Calculated properties

According to DFT-r2SCAN, TiVO3 (R-3) has a mean linear thermal expansion at 300 K in the full quasi-harmonic approximation by r2SCAN of 6.2 10⁻⁶/K, a share of the positive part of the expansion at 300 K that modes with a negative Grüneisen parameter cancel, by r2SCAN of 0.00 % and a ratio of the lattice thermal conductivity to the linear expansion at 300 K in r2SCAN of 2.45 MW/m.